| Formula | Symmetry | Theory | Result |
|---|---|---|---|
| Cu2HgCl4 | P-42m, #111 | r2SCAN | E_hull 69 meV per atom; cohesive energy (E_coh) 2.56 eV/atom; density 4.62 g/cm^3; ΔEf with SOC -0.640 eV/atom |
| TlAgBaCl6 | P312 | r2SCAN+rVV10 | E_hull 51 meV per atom; cohesive energy (E_coh) 3.26 eV/atom; density 4.12 g/cm^3; ΔEf with SOC -1.517 eV/atom |
| CsMn5S8 | P1, #1 | r2SCAN | E_hull 19 meV per atom; cohesive energy (E_coh) 3.89 eV/atom; density 3.84 g/cm^3 |
| CH5O3P | P21/c, #14 | r2SCAN+rVV10 | E_hull 0.0 meV per atom; cohesive energy (E_coh) 4.24 eV/atom; density 1.72 g/cm^3 |
| TlInCr2O8 | C2/m | r2SCAN | E_hull 0.0 meV per atom; cohesive energy (E_coh) 4.60 eV/atom; density 4.63 g/cm^3; ΔEf with SOC -1.733 eV/atom |
| Mg14NiFeO16 | P4/mmm, #123 | r2SCAN+U | E_hull 10 meV per atom; density 3.95 g/cm^3 |
| C10H4N4S4 | P21/c, #14 | r2SCAN+rVV10 | E_hull 258 meV per atom; cohesive energy (E_coh) 5.21 eV/atom; density 1.84 g/cm^3 |
| LiCu3ZrSe4 | P-43m, #215 | r2SCAN | E_hull 29 meV per atom; cohesive energy (E_coh) 4.06 eV/atom; density 5.12 g/cm^3 |